DFT results

Within r2SCAN+U+rVV10, rhombohedral FeTa2WO6F6 [R-3] (remark: the magnetic order is undecided) is found to have a largest atom-resolved magnetic moment of 3.47 μ_B, a μ_0M_s of 0.21 T and an E(lowest non-FM order) − E(FM) of 0.0 meV per magnetic atom.
monoclinic C7H4AgBrO3 [P21/c] was studied in r2SCAN+rVV10, where its second-order elastic constant C11 equals 18.6 GPa, its second-order elastic constant C12 equals 14.3 GPa, its second-order elastic constant C13 equals 9.1 GPa, its second-order elastic constant C22 equals 60.2 GPa, its second-order elastic constant C23 equals 18.1 GPa and its second-order elastic constant C33 equals 52.8 GPa.
orthorhombic Ca2NiPdZn [Imm2] was studied in r2SCAN meta-GGA, where its electron-phonon interaction constant λel-ph equals 0.24, its percentage of the electron-phonon coupling constant λ from the three lowest branches equals 36 %, its SC transition temperature (Tc) equals 0.00 K, its anisotropic superconducting transition temperature equals 0.00 K, its phonon-enhanced Sommerfeld coefficient equals 6.8 mJ/(K² mol of formula units) and its electronic density of states N(EF) for both spin directions equals 0.47 per eV per atom.
tetragonal Ba3Sc2O7 [I4/mmm] was studied in r2SCAN meta-GGA, where its density of states at the Fermi level equals 0.63 per eV per atom.
tetragonal CO2 [P42/mnm] (at 0.5 GPa) was studied in TASK (remark: doubtful), where its hole effective mass (harmonic mean over directions) equals 3.108 m₀.
Within DFT (PBEsol), TiS [P63/mmc] is found to have a wavenumber of the lowest-lying optical phonon at the Brillouin zone centre (negative if imaginary) of 255.5 1/cm.
Within DFT (PBEsol), ScGaBi2S6 [Pm] is found to have a wavenumber of the lowest-lying optical phonon at the Brillouin zone centre (negative if imaginary) of 37.41 1/cm.
orthorhombic Mg2InAsN4 [Pmn21] was studied in HSE06 hybrid DFT, where its computed band-gap energy equals 2.98 eV.
monoclinic SrPt3In6 [P21/m] was studied in r2SCAN meta-GGA, where its orbital-resolved DOS at EF for Sr 4d (eV⁻¹ per Sr atom) equals 0.46, its orbital-resolved DOS at EF for Pt 5d (eV⁻¹ per Pt atom) equals 0.22, its orbital-resolved DOS at EF for In 5s (eV⁻¹ per In atom) equals 0.067 and its orbital-resolved DOS at EF for In 5p (eV⁻¹ per In atom) equals 0.40.
rhombohedral K4HgP2 [R-3m] was studied in WC, where its computed Eg^dir equals 1.096 eV.
Within r2SCAN+rVV10, P63/mmc Zn (0001) on F-43m ScPtSb (110) (remark: this method failed a lab check: work of separation) is found to have a separation work of 1.43 J/m².
Within r2SCAN+rVV10, orthorhombic In2Ga3As3S3 [Pmm2] is found to have a second-order elastic constant C44 of 25.3 GPa, a second-order elastic constant C55 of 38.0 GPa and a second-order elastic constant C66 of 7.8 GPa.
Free holes in monoclinic Bi2ZnO4 [C2/m] was studied in HSE06 + SOC, where its peak thermoelectric power factor per relaxation time at 300 K equals 4.4 ×10¹⁰ W/(m K² s), its peak thermoelectric power factor per relaxation time at 600 K equals 14 ×10¹⁰ W/(m K² s) and its peak thermoelectric power factor per relaxation time at 900 K equals 23 ×10¹⁰ W/(m K² s).
cubic CeSn3O8 [Pm-3m] was studied in r2SCAN meta-GGA, where its hole effective mass (harmonic mean over directions) equals 1.514 m₀.
monoclinic Cs2CrCl5·4H2O [C2/c] was studied in r2SCAN+U, where its electron DOS effective mass equals 6.1 m₀, its Nc at 300 K equals 3.8e+20 cm⁻³, its gap to the next-higher conduction band in the same spin channel equals 0.00 eV, its separation between the spin-up and spin-down conduction band minima equals 0.94 eV, its effective mass of holes equals 16 m₀ and its density of states effective mass of holes equals 9.6 m₀.
the interface of SiGe (31.25% Ge) with SiGe (84.375% Ge), pseudomorphic on Si(110) was studied in HSE06 + SOC, where its ΔEc (Si0.15625Ge0.84375 relative to Si0.6875Ge0.3125) equals 0.0723 eV, its ΔEv (Si0.6875Ge0.3125 relative to Si0.15625Ge0.84375) equals -0.558 eV, its computed bandgap of Si0.6875Ge0.3125 equals 0.848 eV and its computed bandgap of Si0.15625Ge0.84375 equals 0.362 eV.
AgPdS4 [C2/m] was studied in r2SCAN+rVV10, where its computed band-gap energy equals 0.00 eV.
Within r2SCAN meta-GGA, cubic Sc3InO [Pm-3m] is found to have a bulk modulus B of 106 GPa.
monoclinic Mg2CoTa2O8 [C2/c] was studied in r2SCAN+U, where its μ_Co equals 2.62 μ_B.
V2GeN [P63/mmc] was studied in r2SCAN meta-GGA, where its largest magnetic moment from the spin density integrated over an atomic sphere equals 1.00 μ_B.
tetragonal MgV4Pd2 [I4/mmm] was studied in r2SCAN+rVV10, where its atomic volume equals 14.3 Å3/atom.
trigonal PuICl [P3m1] was studied in HSE06 hybrid DFT, where its computed direct gap Eg^dir equals 0.64 eV.
Within r2SCAN meta-GGA, hexagonal CsAlF4 [P-62m] (at 300 K) is found to have a percentage ratio of third-order to harmonic forces under classical thermal sampling of 17, a 100 × τ_4ph⁻¹/τ_total⁻¹ for heat-carrying modes of 12 and a percentage of κ_lat carried by phonon coherences of 14.
Within r2SCAN meta-GGA, tetragonal CaMnRhAs2 [I-4m2] is found to have a density of states at the Fermi level of 0.41 per eV per atom.